First-principles data

At the r2SCAN meta-GGA level, hexagonal In<sub>2</sub>Ag<sub>3</sub>Sr (space group P6/mmm, hexagonal) shows a total spin moment of 0.00 μB/formula unit. According to r2SCAN meta-GGA, monoclinic SnCoAg<sub>2</sub> (space group Pm, monoclinic) (remark: another spin order may be lower) has a magnetic moment per formula unit of 1.68 μB. According to r2SCAN meta-GGA, orthorhombic Mn<sub>2</sub>Ti<sub>2</sub>SrO<sub>9</sub> (space group Pmmn, orthorhombic) (remark: another spin order may be lower) has a M<sub>tot</sub> of 6.01 μB per formula unit. At the r2SCAN meta-GGA level, Mg3Al14O24 (space group Cm) shows a total spin moment of 0.00 μB/formula unit. According to r2SCAN meta-GGA, PtAu15 (space group P-6m2) has a total magnetic moment per formula unit of 0.00 μB. At the r2SCAN meta-GGA level, orthorhombic Ga<sub>3</sub>NiCo<sub>2</sub> (space group Cmmm, orthorhombic) shows a total spin moment of 1.65 μB per formula unit. At the r2SCAN meta-GGA level, tetragonal AgIrCo (space group I4mm, tetragonal) (remark: another spin order may be lower) shows a net moment per formula unit of 2.76 μB. According to r2SCAN+rVV10, D019 AlLa<sub>3</sub> has a magnetic moment of 0.00 μB per formula unit. According to r2SCAN+U+rVV10, monoclinic TiCoYI<sub>7</sub> (space group P2/c, monoclinic) (remark: the magnetic order is undecided) has a total magnetic moment per formula unit of 0.75 μB. According to r2SCAN+U+rVV10, tetragonal NbMnBa<sub>2</sub>O<sub>6</sub> (space group I4/mmm, tetragonal) has a magnetic moment per formula unit of 0.00 μB. At the DFT-LDA level, hexagonal CoRh (space group P-6m2, hexagonal) shows a net magnetic moment of 1.94 μB per formula unit. According to GGA-PBEsol, orthorhombic Al<sub>3</sub>GaGd (space group Fmm2, orthorhombic) (remark: another spin order may be lower) has a net magnetic moment of 6.90 μB/formula unit. According to r2SCAN+U, monoclinic VPO<sub>4</sub> (space group Cc, monoclinic) has a net magnetic moment of 2.00 μB/formula unit. According to r2SCAN+U, rhombohedral Ni<sub>3</sub>LiO<sub>6</sub> (space group R3, rhombohedral) has a total spin moment per formula unit of 1.0 μB. At the HSE06 hybrid DFT level, monoclinic BN (space group Pm, monoclinic) shows a magnetic moment per formula unit of 0.00 μB. At the GGA-PBE level, tetragonal FeCuCl<sub>4</sub> (space group P-42c, tetragonal) shows a net moment of 0.00 μB/formula unit. According to HSE06 hybrid DFT, Rb3BiO3 (space group P213) has a total spin moment per formula unit of 0.00 μB. At the r2SCAN+rVV10 level, monoclinic Be<sub>2</sub>CuNaO<sub>4</sub> (space group C2/m, monoclinic) shows a magnetic moment per formula unit of 0.00 μB. At the r2SCAN meta-GGA level, tetragonal Cr<sub>4</sub>Mo (space group I4/m, tetragonal) shows a total magnetic moment per formula unit of 0.00 μB. At the r2SCAN meta-GGA level, Cs3BiSe3 (space group P213) shows a total magnetic moment of 0.00 μB per formula unit. At the r2SCAN meta-GGA level, ReFePt2 (space group Pmmm) (remark: not the ground state) shows a total magnetic moment of 0.00 μB per formula unit. At the r2SCAN meta-GGA level, orthorhombic NbCu<sub>2</sub>NaS<sub>4</sub> (space group Ama2, orthorhombic) shows a total spin moment of 0.00 μB/formula unit. According to RPBE, CsCl-type RhFe has a total magnetic moment of 4.2 μB per formula unit. At the r2SCAN+rVV10 level, rhombohedral OsFrF<sub>6</sub> (space group R-3, rhombohedral) (remark: other calculations of this phase find no net moment) shows a magnetic moment per formula unit of 3.00 μB.